DFT results

Crystal; Space group; System; Method; Result
Cs2AsF5; #107; -; DFT (r2SCAN); formation energy -2.7 eV per atom
Cu2B2SeS3; #5; at 600 K; DFT (r2SCAN); "frequency below which heat is carried (50%) 48 cm-1; frequency below which heat is carried (90%) 98 cm-1"